With HSE, we obtain for DyErCl6 [C2, monoclinic] (remark: 4f levels left out) a computed band gap of 6.0 eV.
With r²SCAN, we obtain for MgZn3STe3 [Pmm2] (remark: doubtful) a hole mass (harmonic mean over directions) of 0.407 m_e.